Calculated properties

We ran r2SCAN+rVV10 on orthorhombic AgInSe₂ and found that its me*[001] is 0.076 m₀, its me* along a is 0.078 m₀ and its electron effective mass along b is 0.086 m₀.
When S4 Sb1 U1 in P2/m, no. 10 is calculated with r2SCAN+rVV10, the electron effective mass at 3° from the c axis is 4.2 m₀ and the electron effective mass along b is 13 m₀.
When Ag1 Al2 Cl8 K1 in R3̄, no. 148 is calculated with r2SCAN+rVV10, the electron effective mass in the ab plane is 0.47 m₀ and the me*[001] is 0.55 m₀.
When TlPdH2F8 in P-1 is calculated with r2SCAN+rVV10, the electron m* at 7° relative to the a axis is 0.76 m₀, the effective mass mn* for electrons 20° away from [11̄0] is 1.0 m₀ and the electron mass 15° off the ab-plane normal is 1.8 m₀.
When C₁₂H₁₀Br₂O₆ in P2₁/c, no. 14 is calculated with r2SCAN+rVV10, the me*[001] is 3.4 m₀ and the electron effective mass along b is 7.2 m₀.
We ran r2SCAN+rVV10 on Mo2 Te6 W1 in P3m1, no. 156 and found that its electron effective mass in the ab plane is 0.57 m₀ and its me*[001] is 1.1 m₀.
When Ba1 Ni1 O8 S2 in C2/m, no. 12 is calculated with r2SCAN+U, the electron effective mass along b is 32 m₀ and the effective electron mass m*e (∥ [101̄]) is 49 m₀.
We ran r2SCAN+rVV10 on RbAgTmCl5 in C2/c and found that its effective mass mn* for electrons 4° away from [101] is 0.42 m₀, its electron effective mass along b is 0.50 m₀ and its effective mass mn* for electrons 13° away from [101̄] is 0.84 m₀.
We ran r2SCAN+rVV10 on C₂₄H₂₄MnN₆O₄ in P1̄, no. 2 and found that its effective mass of electrons at an angle of 2° to the crystallographic b axis is 1.8 m₀ and its electron effective mass m* along a direction tilted 6° from the reciprocal axis a* is 15 m₀.
We ran r2SCAN+rVV10 on As2 F14 H2 Hg1 in P1̄, no. 2 and found that its electron effective mass m* along a direction tilted 11° from the reciprocal axis a* is 0.96 m₀, its effective mass of electrons at an angle of 8° to the crystallographic b axis is 1.0 m₀ and its electron mass 7° off the ab-plane normal is 1.7 m₀.
When braggite PdPt₃S₄ is calculated with r2SCAN meta-GGA, the electron effective mass in the ab plane is 0.57 m₀ and the me*[001] is 1.4 m₀.
When C13H13N5O in P-1 is calculated with r2SCAN+rVV10, the effective mass mn* for electrons 10° away from [11̄0] is 1.9 m₀, the effective mass mn* for electrons 5° away from [111] is 7.3 m₀ and the effective mass mn* for electrons 14° away from [111̄] is 22 m₀.